| composition | Sommerfeld coefficient [mJ/(mol K²)], experimental |
|---|---|
| TlV6S8 (P63, polycrystal, Nb3Te4 type) | 164 |
| TiC0.955 (Fm-3m, B1 (NaCl type)) | 1 |
| Ti | 3.4 |
| CeSi2 | 104 |
| PbMo6S8 (powder, Chevrel phase, non-superconducting, ball-milled to about 1 um) | 20 |
| Sr3Ru2O7 | 220 |
| Pr | 19 |
| Nb3Sn (sintered powder, in 52 kG field, 0 K) | 54 |
| CrO2 (fit including T^3/2 magnon term) | 2.5 |
| LaRu4P12 | 44 |
| CeIn3 (normal state, extrapolated to 0 K) | 100 |
| Sc | 11 |
| V3.15Si | 23 |
| Ce2.955La0.045Bi4Pt3 (extrapolated to 0 K from above low-temperature upturn, uncertainty 6) | 47 |
| Pb | 3.1 |
| Au0.999V0.001 | 0.8 |
| Mg2Si0.6Sn0.4 (1.8e+20 carriers per cm³, n-type, Sb-doped (y = 0.01)) | 0.41 |
| Ti0.602Mo0.398 | 6.1 |
| ThPt4Ge12 (polycrystal, filled skutterudite) | 35 |
| LaPt5 (P6/mmm, polycrystal, CaCu5 type) | 14 |
| CeCu2Si2 (sample with Tc 0.64 K) | 1270 |
| PrCu2Si2 | 225 |
| YBa2Cu3O7 (nominal O7-δ) | 16 |
| Li0.9Mo6O17 (purple bronze) | 6 |